Computed values

Y2PdAu8 [Immm] by r2SCAN meta-GGA => interband part of Im ε(ω) at a photon energy of 3 eV 9.7, interband part of Im ε(ω) at a photon energy of 5 eV 7.0